Nb5Ti (space group C2/m) by DFT (r2SCAN) => ⟨d_NN⟩ (Ti site, 8-fold coordination) 2.873 angstrom
ClH2Na3 (space group P-3m1, No. 164) by DFT (r2SCAN) => hull distance 38 meV atom⁻¹, cohesive energy 2.39 eV atom⁻¹, density ρ 1.73 g/cm^3
B1 indium(III) nitride by DFT (r2SCAN) => ΔE_f 0.1 eV atom⁻¹; vs observed: InN (wurtzite, P63mc): formation enthalpy = -19.3 kJ/mol
Sc6PdC4 (space group Cmcm) by DFT (r2SCAN) => ε_2^inter(0.5 eV) 6.4, ε_2^inter(0.75 eV) 16, ε_2^inter(1 eV) 19, ε_2^inter(1.25 eV) 18, ε_2^inter(1.5 eV) 16, ε_2^inter(2 eV) 18